DFT results

Sr2Ca2AsBiO in #107 by r2SCAN meta-GGA -> unit cell volume 376.1 Å³, number of atoms in the cell 14
TiBiSe2 in P-6m2 by DFT (PBEsol) -> unit-cell volume (4 atoms) 94.04 Å³
CrDySe3 in #62 by r²SCAN+rVV10 -> cell volume 420.2 Å³, number of formula units Z 4
CdAgLaP2 in #156 by SCAN -> volume of the conventional unit cell 111.8 Å³, number of atoms in the cell 5
Cu2RuO6 in P63/mcm by r2SCAN meta-GGA -> unit cell volume (18 atoms) 178.6 Å³
Cu2AgSr in #166 by DFT (PBEsol) -> unit-cell volume (hexagonal axes) 252.7 Å³, number of atoms in the cell 12, volume per atom 21.06 Å³
FeAg24Sb7O32 in #1 by HSEsol -> unit cell volume 855.0 Å³, number of atoms in the cell 64
LaNbO in P4/nmm by r2SCAN meta-GGA -> unit cell volume 1364 Å³, number of atoms in the cell 78